With MACE-MPA-0 (machine-learned potential), we obtain for CdZn₂Te₃ (space group P3m1, no. 156) a unit cell volume (12 atoms) of 384.7 Å³ and a volume per atom of 32.05 Å³.

With DFT (LDA), we obtain for ordered InP₀.₆As₀.₄ (space group C2, no. 5) a volume of the unit cell of 518.8 Å³, a number of atoms in the cell of 20 and a volume per atom of 25.94 Å³.

Calculations on TiWO₅ (space group I4mm, no. 107) with DFT (LDA) yield a conventional cell volume (14 atoms) of 239.2 Å³ and a volume per atom of 17.09 Å³.

With r²SCAN+rVV10, we obtain for orthorhombic SrPbO₃ (space group Pnma, no. 62) a conventional cell volume (20 atoms) of 292.0 Å³ and a volume per atom of 14.60 Å³.

Calculations on MgAlO(OH)3 (space group Pm) with r²SCAN+rVV10 yield a unit cell volume (9 atoms) of 64.53 Å³ and a volume per atom of 7.170 Å³.

Calculations on HfSSe (space group Cm, no. 8) with r²SCAN+D3(BJ) yield a cell volume V (Z = 6) of 428.3 Å³.

Calculations on MgY₂ScO (space group P4/mmm, no. 123) with HISS (remark: doubtful: it relaxed to a cell whose proportions differ from the given one's by over 8%) yield a conventional cell volume of 108.4 Å³ and a number of atoms in the cell of 5.

Calculations on Zr3TiP2Se4 (space group Pm) with r²SCAN+D3(BJ) yield a unit cell volume of 214.5 Å³, a number of formula units Z of 1 and a volume per atom of 21.45 Å³.

With LAK, we obtain for MgCuIn (space group F4̄3m, no. 216) a volume of the conventional unit cell (12 atoms) of 253.4 Å³.

Calculations on Pd₂CuAl (space group P4/mmm, no. 123) with DFT (LDA) yield a volume of the unit cell (4 atoms) of 52.07 Å³.

With DFT-r2SCAN, we obtain for Sr₁₀Cu₅W₂Mo₃O₃₀ (space group P1̄, no. 2) a unit cell volume of 618.0 Å³, a number of atoms in the cell of 50 and a volume per atom of 12.36 Å³.

With DFT-r2SCAN, we obtain for TaCoGe (space group P4₂22, no. 93) a unit cell volume (12 atoms) of 191.1 Å³.